First-principles data

compound; symmetry; method; remark; absolute spin polarisation at the Fermi level [%]
Co1 La1 Sb2; #129; r²SCAN; the magnetic order is undecided; 0.0
La3 Ni2 O6; #139; r²SCAN+U; the magnetic order is undecided; 100
VO; C2/m; r²SCAN+U; -; 4
Ce3 Cl2 Si1; #71; r²SCAN; -; 0.0
Gd1 H6 Os1; #13; r²SCAN; -; 0.0